DFT results

Compound & Space group & Case & Method & Remark & Result & experimental value \\
\hline
ordered CdS$_{0.5}$Se$_{0.5}$ & P$\bar{4}$m2, tetragonal & - & Stillinger-Weber (force field) & - & V/N 26.2 Å³ per atom & - \\
ordered Sr$_{0.5}$Ca$_{0.5}$O & P$\bar{6}$m2, hexagonal & (11$\bar{2}$0) facet, 5.1 Å thick layer & PBE+D3(BJ) & doubtful: it includes the strain energy of another functional's geometry & surface energy γ 1.45 J/m^2 & - \\
MnCo$_{2}$Ge & Fm$\bar{3}$m, cubic & - & PBE & - & magnetization M 1.25 μB per atom & saturation moment per atom = 1.28 μB \\
Zn$_{2}$SO & P$\bar{4}$m2, tetragonal & - & PBE & - & theoretical density 4.659 g/cm^3; mean nearest-neighbour distance 2.126 angstrom; average distance d$_{avg}$ from O to the 4 nearest atoms 2.066 angstrom; average distance d$_{avg}$ from S to the 4 nearest atoms 2.307 angstrom & - \\